Computed values

[Boltzmann equation in r2SCAN] MgHg₂Se₃ (space group Cc), temperature: 300, grain: 20: mean phonon Γ/ω at room temperature (r2SCAN BTE) = 9.10 %